First-principles data

Crystal & Symmetry & Theory & Result \\
\hline
Ba$_2$ZnSeO$_6$ & Fm$\bar{3}$m, No. 225 & r²SCAN & unit cell volume 507.2 Å³; number of atoms in the cell 40; volume per atom 12.68 Å³ \\
wurtzite AlP & P6$_3$mc, No. 186 & HSE06+D3 & unit cell volume 79.60 Å³; number of formula units Z 2; volume per atom 19.90 Å³ \\